At the LDA level, NiAs-type ScTe (P63/mmc) (+2.25% shear strain between [1-100] and [11-20]) (remark: doubtful) shows an average electron speed at the Fermi level of 2.766 10⁵ m/s.

According to r²SCAN, LuNiSn4 (No. 65) has a volume per atom of 22.6 Å³ per atom.

According to r²SCAN, Sr4ZnS5 (No. 139) (remark: without LO-TO splitting) has a highest phonon wavenumber at q = 0 (without LO–TO splitting) of 376 1/cm.

According to MACE-MPA-0 (machine-learned potential), a neutral vacant Sr site (Va(Sr)) in Sr2MgS3 (No. 164) (24-atom cell, chemical potentials of the pure elements) has a defect formation enthalpy ΔH_f of 5.72 eV.

At the r2SCAN, for the best-conducting or the mean polarisation level, Mg2ZrSn (No. 129) shows a lowest plasmon energy for the electric field along the most conductive direction or averaged over directions of 13.81 eV.

At the r2SCAN+rVV10 level, LaHBr2 (No. 194) shows a per-axis rms displacement of La atoms from equilibrium at 298 K of 0.102 angstrom, a per-axis rms displacement of H atoms from equilibrium at 298 K of 0.162 angstrom and a per-axis rms displacement of Br atoms from equilibrium at 298 K of 0.123 angstrom.

At the HSE06 level, LiCu2TaSeS3 (No. 46) shows a density ρ of 4.228 g cm⁻³, an average distance from each atom to its closest neighbor of 2.349 angstrom, a cell parameter a of 8.002 angstrom, a cell parameter along the b axis of 7.852 angstrom and a lattice parameter c of 12.25 angstrom.

According to r2SCAN+rVV10, Ge2BiInTe5 (P3m1) has a cell parameter a of 4.231 angstrom and a lattice parameter c of 17.53 angstrom.

At the sX-LDA level, SnSe2 (No. 166) shows a calculated direct gap E_g,dir of 0.927 eV. Measurements on SnSe2 (phase not stated) find a smallest direct gap of 1.97 eV (single crystal, 77 K, allowed direct transitions, n-type, optical absorption).

At the r²SCAN level, LaHg2 (No. 191) shows an occupation n_5d per La atom of 2.6, an occupied La 5d band center relative to the Fermi level of -2.13 eV, an occupation n_4f per La atom of 0.2, an occupied La 4f band center relative to the Fermi level of -1.35 eV, an occupation n_5d per Hg atom of 9.9 and an occupied Hg 5d band center relative to the Fermi level of -7.72 eV.

At the r²SCAN level, Ca2RhTiO6 (P21/c) shows a local magnetic moment on Rh of 0.48 μ_B.

At the r²SCAN level, LiPb2IO6 (C2/m) shows an electric field gradient V_zz at I of -0.85 ×10²¹ V/m², a quadrupole asymmetry parameter for iodine of 0.44, a modulus of the iodine nuclear quadrupole coupling e²Qq/h of 14.2 MHz and a highest I NQR frequency of 4.11 MHz.

According to r2SCAN+rVV10 with HSE06 band edges, Pnma BaCu2S2(101)/Fd-3m Ge(111) has a valence-band edge of BaCu2S2 above that of Ge of -1.02 eV and a conduction-band edge of BaCu2S2 above that of Ge of 0.339 eV.

At the r²SCAN level, Pt2ZnSi2 (No. 12) (remark: metallic, and in good metals electrons carry most of the heat) shows an electron thermal conductivity k_e at 300 K (WF law) of 33 W/m-K, a Pugh ratio (K/G) of 2.47, a speed of sound (longitudinal) of 4.82 km s⁻¹, a sound velocity v_T (shear mode) of 2.47 km s⁻¹, an average acoustic velocity of 2.77 km s⁻¹, a Debye temperature (Θ_D) of 326 K and a minimum lattice thermal conductivity of 0.85 W/m-K.

According to r²SCAN, La2InAl2 (P4/mbm) has a real part of the dielectric function at 633 nm of -5.5 and an imaginary dielectric function ε_2(633 nm) of 27.

According to r²SCAN, Lu2O2(CO3) (Cmcm) has an energy spacing of the two uppermost valence bands of 0.07 eV.

At the HSE06 level, tetragonal BaMoO4 shows a cell parameter a of 5.623 angstrom, a lattice parameter c of 12.78 angstrom, a density ρ of 4.886 g cm⁻³ and an average distance from each atom to its closest neighbor of 1.928 angstrom. In experiments on it, a = 5.56, c = 12.76 Å (scheelite) and the density is 4.975 g/cm³ (298 K).

At the r2SCAN with spin–orbit coupling level, C13H13ClN2O (No. 2) shows a spin-splitting energy ΔE (VB) of 0.00 meV, a linear-in-k valence-band spin-splitting parameter of 0.00 eV Å, a conduction-band spin splitting Δ_c of 0.00 meV and a SOC-induced spin-splitting parameter α (conduction band) of 0.00 eV Å.

At the r2SCAN+U shifted to the HSE06 gap level, MgCo4O8 (No. 5) shows a n at 589 nm along the indicatrix axis 6° from the crystallographic c axis of 2.62, a refractive index at 589 nm nearly normal to the bc plane of 2.80 and an index of refraction for b-polarized light (589 nm) of 2.84.

According to HSE06+BSE, ordered GeTe0.5S1.5 (No. 5) (ε_[010] = +1%, uniaxial) has a lowest direct exciton binding energy of 0.394 eV.

According to r2SCAN+rVV10 with HSE06 band edges, Sb on Bi's site in BiSb7Te12 (C2/m) (in the growth that favours it most) (remark: Its formation energy is below zero at every Fermi level, so either the crystal takes up this defect in bulk, or a competing phase that would limit it isn't listed) has an E_form (E_F at midgap) of -0.13 eV.

At the r²SCAN level, Ru2TiSi (No. 225) (600 K) shows a median mean free path Λ of thermal energy carriers of 14 nm, a median group velocity of heat-carrying phonons of 3.1 km s⁻¹ and a median τ_ph (heat carriers) of 5.5 ps.

According to r2SCAN+rVV10 with HSE06 band edges, Fm-3m K2Te(111)/C2/c LuNbO4(110) has a valence-band edge of K2Te above that of LuNbO4 of 1.41 eV and a conduction-band edge of K2Te above that of LuNbO4 of -1.01 eV.

According to r²SCAN, Al2GeS4 (Cccm) (remark: has imaginary modes) has a largest imaginary phonon frequency of -136 1/cm, a max. phonon frequency of 520 1/cm and a highest long-wavelength LO phonon frequency ω_LO of 514 1/cm.

At the r²SCAN level, the (101) face of MgB4 (No. 62) (top layer 2 B, then B) shows a work function of 4.20 eV.

According to HSE06, Ca on Y's site next to Ge on Y's site in cubic Y2O3 (Ia-3) (remark: some electrons of Ca_Y–Ge_Y(-3) may be the host's own; some electrons of Ca_Y–Ge_Y(-4) may be the host's own) has a (3-/4-) transition level above the valence band of 5.55 eV and a (3-/4-) transition level below the conduction band of 0.11 eV.

According to r2SCAN with HSE06 band edges, a Cl-on-O substitution (Cl(O)) in monoclinic Bi4Ti3O12 (Wyckoff site 2a, x = 0.22, y = 0.3, z = 0.19) (remark: further charges may be stable) has a (+/0) donor level above the valence band of 3.27 eV.

According to r²SCAN, Mg8IrBi2 (C2/m) has a plasma frequency ω_p of 4.09 eV, a √⟨v_F²⟩ of 7.26 ×10⁵ m/s, a ρ_0λ product of 22.7 ×10⁻¹⁶ Ω m², a smallest principal plasma frequency of 3.15 eV, a Drude plasma energy (maximum over directions) of 4.54 eV and a product of resistivity and electron mean free path along the most favourable axis of 19.2 ×10⁻¹⁶ Ω m².

At the r2SCAN+rVV10 level, Pm-3m VTc(111) deposited on R3m MoS2(0001) (remark: this method failed a lab check: work of separation) shows a work of separation (WoS) of 1.73 J m-2.

At the r2SCAN with HSE06 band edges level, an interstitial Li atom (Li(i)) in wurtzite-derived Mg2PN3 (remark: further charges may be stable) shows a no. of unpaired electrons for defect charge +1 of 0.00 and a no. of unpaired electrons for defect charge 0 of 1.

According to HSEsol, GdPt2Si2 (No. 129) has a net magnetic moment μ of 1.44 μB/atom.

At the r²SCAN level, MnZn15 (No. 187) shows a shear elastic modulus of 39 GPa.